| Compound | Space group | Method | Remark | Heat of formation [eV per atom] |
|---|---|---|---|---|
| Y₁₆Mo₁₅O₄₄(AsO₄) | P1̄, #2 | r2SCAN+U | - | -2.9 |
| YMg₂Pt₉ | P4/mmm, #123 | r2SCAN | - | -0.8 |
| LaCuSb | P6̄m2, #187 | HSE06 | - | -1.0 |
| Ca₂Pd₃Bi₄ | I4/mmm, #139 | r2SCAN | - | -0.6 |
| La₁₂Ni₆Cd | Im3̄, #204 | r2SCAN | - | -0.3 |
| SnTi₂S₂Se₄ | P3m1, #156 | HSE06 | doubtful: it includes the strain energy of another functional's geometry | -1.0 |
| LaNi₄Sb₂ | R3̄m, #166 | MACE-MPA-0 (machine-learned potential) | - | -0.4 |
| BaAg₂Se₂ | Pnma, #62 | r2SCAN+rVV10 | - | -1.0 |
| V2B | I4/mcm | rMS-RPBEl | - | -0.6 |
| Cr₄In | I4/m, #87 | LDA | not the ground state; doubtful | 0.3 |
| Rb2BeGeO4 | Fddd | r2SCAN | - | -2.1 |
| ZrCrAl6 | P4/mmm | PBEsol | - | -0.3 |